trigonal Rb<sub>2</sub>Cd<sub>2</sub>Si<sub>2</sub>O<sub>7</sub> (No. 162)
functional: r2SCAN
mean effective mass m* of the heavier charge carrier: 2.25 m0
electron–hole mass asymmetry (larger mean mass divided by smaller): 5.48

vacancy-ordered double perovskite cesium hafnium bromide (No. 225)
functional: r²SCAN+rVV10
mean effective mass m* of the heavier charge carrier: 1.77 m0
electron–hole mass asymmetry (larger mean mass divided by smaller): 1.06